Computed values

* BiAlSe (P2₁/m, monoclinic): r2SCAN+rVV10 shifted to the HSE06 gap calculated E_onset − Eg 0.25 eV, direct-transition absorption onset at α = 10 × 10⁴ cm⁻¹ 2.14 eV, coefficient of direct absorption for 589 nm light 9.1 per μm, ideal solar cell efficiency for a 0.5 μm thick absorber with direct absorption only 23.3 %